Formula & Symmetry & Case & Functional & Remark & Result & measured \\
\hline
MgSrBaAs2 & Cmc21, no. 36 & external pressure of 0.5 GPa & DFT (PBEsol) & - & frequency of the lowest Γ-point optical mode (negative values denote imaginary frequencies) 63.98 cm^-1 & - \\
RbKH2F4 & I422, no. 97 & - & HSE06 hybrid DFT & - & frequency of the lowest Γ-point optical mode (negative values denote imaginary frequencies) 77.74 cm^-1 & - \\
Rb2CdThSe4 & P2/m & - & DFT (PBEsol) & - & frequency of the lowest Γ-point optical mode (negative values denote imaginary frequencies) 36.37 cm^-1; average ε∞ 6.011; n_avg (long-wavelength limit, mean over directions) 2.452 & - \\
AlFeO4 & P21/c, no. 14 & - & CHGNet 0.3.0 (machine-learned potential) & not the ground state & frequency of the lowest Γ-point optical mode (negative values denote imaginary frequencies) 116.1 cm^-1 & - \\
TaCo3B2 & P6/mmm & - & HSE06 hybrid DFT & - & frequency of the lowest Γ-point optical mode (negative values denote imaginary frequencies) 92.54 cm^-1 & - \\
In5P2AsBi2 & R3m, no. 160 & - & r2SCAN meta-GGA & - & frequency of the lowest Γ-point optical mode (negative values denote imaginary frequencies) 19.45 cm^-1 & - \\
CuZnHf4 & P4/mmm, no. 123 & - & DFT (PBEsol) & - & frequency of the lowest Γ-point optical mode (negative values denote imaginary frequencies) 59.09 cm^-1; ρph(300 K) in the ab plane 40.24 micro-ohm cm; 300 K lattice-scattering resistivity along c 68.73 micro-ohm cm; electron-phonon coupling strength λ 0.519; electron mean free path at 300 K 3.261 nm & - \\
GeInSbSe & P3m1, no. 156 & in the unit cell of GeGaSbSe & BEEF-vdW & - & frequency of the lowest Γ-point optical mode (negative values denote imaginary frequencies) 40.76 cm^-1 & - \\
Tl2Fr2I3Br & Pm, no. 6 & +1% strain applied along the [001] axis & DFT (PBEsol) & - & frequency of the lowest Γ-point optical mode (negative values denote imaginary frequencies) 13.88 cm^-1 & - \\
Sn2Be2P3As & C2, no. 5 & +2.4% (001) biaxial strain & r2SCAN meta-GGA & - & frequency of the lowest Γ-point optical mode (negative values denote imaginary frequencies) 100.3 cm^-1 & - \\
SnZn6O8 & Fm-3m, no. 225 & - & PBEsol+U & - & frequency of the lowest Γ-point optical mode (negative values denote imaginary frequencies) 64.82 cm^-1; average ε∞ 4.846; n_avg (long-wavelength limit, mean over directions) 2.201; Δn (ne − no) 0.000 & - \\
lead diselenide & I4/mcm, no. 140 & +1.5% (001) biaxial strain & GFN1-xTB (tight binding) & - & frequency of the lowest Γ-point optical mode (negative values denote imaginary frequencies) 48.29 cm^-1 & - \\
HfSr2O4 & Pbam, no. 55 & -3% (001) biaxial strain & PET-OMat-S (machine-learned potential) & - & frequency of the lowest Γ-point optical mode (negative values denote imaginary frequencies) 49.61 cm^-1 & - \\
NiHfZrSi3 & Amm2, no. 38 & - & HSE06 hybrid DFT & - & frequency of the lowest Γ-point optical mode (negative values denote imaginary frequencies) 107.6 cm^-1 & - \\
MgPb2S3 & P-3m1, no. 164 & - & r2SCAN meta-GGA & - & frequency of the lowest Γ-point optical mode (negative values denote imaginary frequencies) 46.01 cm^-1 & - \\
HgAsAlSeTe3 & P1, no. 1 & - & HSEsol & - & frequency of the lowest Γ-point optical mode (negative values denote imaginary frequencies) 36.90 cm^-1 & - \\
AlInNi2Pt2Ti2 & P-4m2, no. 115 & - & SevenNet-0 (machine-learned potential) & - & frequency of the lowest Γ-point optical mode (negative values denote imaginary frequencies) -52.60 cm^-1 & - \\
Cu3InY2O6 & C2/m, no. 12 & - & r2SCAN meta-GGA & - & frequency of the lowest Γ-point optical mode (negative values denote imaginary frequencies) 36.57 cm^-1; average ε∞ 4.766; n_avg (long-wavelength limit, mean over directions) 2.183 & - \\
COS & R3m & - & r²SCAN+D3(BJ) & - & frequency of the lowest Γ-point optical mode (negative values denote imaginary frequencies) 107.0 cm^-1 & - \\
TiS & P-6m2 & - & DFT (PBEsol) & - & frequency of the lowest Γ-point optical mode (negative values denote imaginary frequencies) 345.7 cm^-1 & - \\
In4SiGe3P4 & Cm, no. 8 & - & DFT (PBEsol) & - & frequency of the lowest Γ-point optical mode (negative values denote imaginary frequencies) 46.04 cm^-1 & - \\
Cu8Ir & I4/mmm, no. 139 & - & PET-OMat-S (machine-learned potential) & - & frequency of the lowest Γ-point optical mode (negative values denote imaginary frequencies) 117.5 cm^-1 & - \\
AlTiY & P4/nmm, no. 129 & - & MACE-MPA-0 (machine-learned potential) & - & frequency of the lowest Γ-point optical mode (negative values denote imaginary frequencies) 98.47 cm^-1 & - \\
AlSbSiS & P3m1, no. 156 & - & rev-vdW-DF2 & - & frequency of the lowest Γ-point optical mode (negative values denote imaginary frequencies) 70.70 cm^-1; average lattice thermal conductivity at 300 K 16.27 W/m-K; κph(300 K) perpendicular to the c axis 23.40 W/m-K; c-axis κ_lat at 300 K 2.012 W/m-K; isotropic average of the lattice thermal conductivity tensor at 300 K in the absence of isotopic disorder 16.58 W/m-K & - \\
RuAu2Br6 & R-3, no. 148 & - & rVV10 & doubtful & frequency of the lowest Γ-point optical mode (negative values denote imaginary frequencies) 27.30 cm^-1 & - \\
Zn2PtSr & R-3m, no. 166 & - & DFT (PBEsol) & - & frequency of the lowest Γ-point optical mode (negative values denote imaginary frequencies) 42.68 cm^-1 & - \\
strontium peroxide & Immm, no. 71 & in the unit cell of CaO2 & HSE06 hybrid DFT & - & frequency of the lowest Γ-point optical mode (negative values denote imaginary frequencies) 257.3 cm^-1 & - \\
CuAl2-type CuIn2 & I4/mcm, no. 140 & - & DFT (PBEsol) & - & frequency of the lowest Γ-point optical mode (negative values denote imaginary frequencies) 73.53 cm^-1 & - \\
Cd2Be2S3Se & P3m1, no. 156 & - & DFT (PBEsol) & - & frequency of the lowest Γ-point optical mode (negative values denote imaginary frequencies) 37.55 cm^-1 & - \\
Al4P3N & R3m, no. 160 & - & r2SCAN meta-GGA & - & frequency of the lowest Γ-point optical mode (negative values denote imaginary frequencies) 89.02 cm^-1 & - \\
CdZn2STe2 & C222 & - & MACE-MPA-0 (machine-learned potential) & - & frequency of the lowest Γ-point optical mode (negative values denote imaginary frequencies) 27.06 cm^-1 & - \\
bromellite (beryllium oxide) & - & applied [0001]–[1-100] shear of +3.6% & DFT (PBEsol) & - & frequency of the lowest Γ-point optical mode (negative values denote imaginary frequencies) 322.7 cm^-1; average lattice thermal conductivity at 300 K 352.1 W/m-K; κph(300 K) perpendicular to the c axis 355.5 W/m-K; c-axis κ_lat at 300 K 345.4 W/m-K; isotropic average of the lattice thermal conductivity tensor at 300 K in the absence of isotopic disorder 359.4 W/m-K & unstrained BeO (P63mc): thermal conductivity 270 W/(m K) (ceramic, 323 K, 99.5% BeO), thermal conductivity 2.5 W/(cm K) (approximate); unstrained BeO (bromellite, P63mc): thermal conductivity 370 W/(m K) (in the basal plane) \\